DFT results

With HSE, we obtain for interstitial H in amorphous ZrO2 (mean over sites, Fermi level at the valence band's top, against H2 molecules) (remark: this method failed its lab check; a learned potential made the glass; the carrier often lies away from the defect) a formation energy (charge 0) of 1.17 eV.